First-principles data

[r2SCAN+rVV10 with HSE06 band edges] I4/mmm Ba2SnO4(001) on a P-3m1 La2O2S(0001) substrate: VBO (Ba2SnO4 relative to La2O2S) = -0.35 eV, CBO (Ba2SnO4 relative to La2O2S) = -0.01 eV
[r2SCAN+rVV10 with HSE06 band edges] Pnma GeSe(100) on a Pmn2_1 Cu2ZnSiS4(010) substrate: VBO (GeSe relative to Cu2ZnSiS4) = 0.49 eV, CBO (GeSe relative to Cu2ZnSiS4) = -0.87 eV
[r2SCAN+rVV10 with HSE06 band edges] P4/nmm AgLaOS(001) on a Fd-3m ZnGa2O4(100) substrate: VBO (AgLaOS relative to ZnGa2O4) = 2.43 eV, CBO (AgLaOS relative to ZnGa2O4) = 0.41 eV
[r2SCAN+rVV10 with HSE06 band edges] R-3 TiNb3O6(10-11) on F-43m GaP(110): VBO (TiNb3O6 relative to GaP) = -0.136 eV, CBO (TiNb3O6 relative to GaP) = -1.00 eV
[r2SCAN+rVV10] F-43m InP(110) on P-4m2 AlGaAs2(112) [zincblende (110)], fit 2 (remark: not checked against measurements): VBO (InP relative to AlGaAs2) = -0.11 eV, CBO (InP relative to AlGaAs2) = -0.43 eV
[r2SCAN+rVV10 with HSE06 band edges] P2_1/c HfO2(10-1) on a P-3m1 CaMg2As2(10-11) substrate: VBO (HfO2 relative to CaMg2As2) = -3.11 eV, CBO (HfO2 relative to CaMg2As2) = 0.71 eV
[r2SCAN+rVV10 with HSE06 band edges] P6_3/mmc InGaO3(0001) on a P-3m1 Nd2O3(01-11) substrate, lattice match 2 (remark: 4f levels left out): VBO (InGaO3 relative to Nd2O3) = -1.62 eV, CBO (InGaO3 relative to Nd2O3) = -3.59 eV
[r2SCAN+rVV10 with HSE06 band edges] F-43m ScPdSb(110) on a Fm-3m Ba2MgWO6(110) substrate: VBO (ScPdSb relative to Ba2MgWO6) = 4.04 eV, CBO (ScPdSb relative to Ba2MgWO6) = 0.152 eV
[r2SCAN+rVV10 with HSE06 band edges] P-3m1 La2O2S(0001) on a P4/nmm LaOBr(001) substrate: VBO (La2O2S relative to LaOBr) = 2.17 eV, CBO (La2O2S relative to LaOBr) = 1.23 eV
[r2SCAN+rVV10 with HSE06 band edges] P-62m CaAgP(10-10) on a P2_1/c CaTiSiO5(100) substrate: VBO (CaAgP relative to CaTiSiO5) = 4.31 eV, CBO (CaAgP relative to CaTiSiO5) = -0.29 eV
[r2SCAN+rVV10 with HSE06 band edges] F-43m GaSb(110) on a F-43m BeSe(110) substrate: VBO (GaSb relative to BeSe) = 1.95 eV, CBO (GaSb relative to BeSe) = -0.771 eV
[r2SCAN+rVV10 with HSE06 band edges] Fm-3m LiBr(100) on a Pm-3m SrTiO3(100) substrate: VBO (LiBr relative to SrTiO3) = 0.698 eV, CBO (LiBr relative to SrTiO3) = 3.50 eV
[r2SCAN+rVV10 with HSE06 band edges] R-3m RbDyO2(0001) on an I-42d AgInS2(103) substrate, lattice match 3 (remark: 4f levels left out): VBO (RbDyO2 relative to AgInS2) = 0.460 eV, CBO (RbDyO2 relative to AgInS2) = 4.04 eV
[r2SCAN+rVV10 with HSE06 band edges] P3_221 SiO2(10-10) on a Fdd2 PdF4(100) substrate: VBO (SiO2 relative to PdF4) = -0.64 eV, CBO (SiO2 relative to PdF4) = 4.27 eV
[r2SCAN+rVV10 with HSE06 band edges] P3_121 Te(10-10) on a Fm-3m Tl2PtCl6(111) substrate: VBO (Te relative to Tl2PtCl6) = 2.31 eV, CBO (Te relative to Tl2PtCl6) = 0.157 eV
[r2SCAN+rVV10 with HSE06 band edges] Fm-3m BaO(100) on an Imma MgB7(010) substrate: VBO (BaO relative to MgB7) = -1.58 eV, CBO (BaO relative to MgB7) = -0.502 eV